Calculated properties

Calculations on K2InGaTe4 (space group I-4) (I-4 ordering, 33% unlike pairs) with MS-PBEl (remark: doubtful: it includes the strain energy of another functional's geometry) yield an E − E(I-4 order, 100% unlike pairs) of 0.636 meV per atom.